First-principles data

[r2SCAN] Fe2PdSn (F-43m): cell volume V (16 atoms) = 237.8 Å³
[HSE06] Zn₃MgO (zinc magnesium oxide) (Pm3̄m, #221): unit cell volume (Z = 1) = 78.25 Å³